First-principles data

At the DFT (r2SCAN) level, BaLaZr3Os2SnS (P4/nmm) shows a volume of the conventional unit cell (36 atoms) of 906.5 Å³ and a volume per atom of 25.18 Å³.